{"compound": "AgSe5", "space_group": "Cc", "method": "r2SCAN+rVV10", "states at the Fermi level [per eV per atom]": 0.37}
{"compound": "Ni6SrP2", "space_group": "#65", "method": "r²SCAN", "remark": "metallic, and in good metals electrons carry most of the heat", "bulk over shear modulus": 2.95, "longitudinal sound speed [km/s]": 4.63, "transverse sound speed [km/s]": 2.24, "mean sound speed [km/s]": 2.52, "Debye temperature [K]": 311, "minimum lattice thermal conductivity [W/(m K)]": 0.87}
{"compound": "WRu3Al2", "space_group": "Cmmm", "method": "PET-MAD-S 1.6 (machine-learned potential)", "bulk modulus [GPa]": 218}
{"compound": "SnMgNd2O6", "space_group": "#14", "system": "300 K", "method": "r²SCAN", "frequency below which heat is carried (50%) [cm-1]": 53, "frequency below which heat is carried (90%) [cm-1]": 136}